First-principles data

formula & space group & functional & Im(ñ) of the film at 365 nm & 365 nm refractive index (RI) of the film \\
\hline
ScHf2N2 & Immm & r2SCAN, with independent particles & 2.10 & 2.04 \\
ZnSiBi2 & I-42d, no. 122 & r2SCAN+rVV10, with independent particles & 2.67 & 3.43 \\
intermetallic Ra3Ga & P63/m, no. 176 & r2SCAN, with independent particles & 2.38 & 1.15 \\
ThCr2Si2-type BaRu2As2 & - & r2SCAN, with independent particles & 1.61 & 2.12 \\
Cu3ZnV4O14 & P1 & r2SCAN+U with the gap of HSE06, with independent particles & 0.01 & 2.36 \\
intermetallic LaAu11Al & C2/m, no. 12 & r2SCAN, with independent particles & 2.33 & 1.93 \\
Fe9ZnGe2 & P4/mmm & r2SCAN, with independent particles & 2.70 & 1.89 \\
Ca3SiO5 & P63mc, no. 186 & r2SCAN with the gap of HSE06, with independent particles & 0.00 & 1.77 \\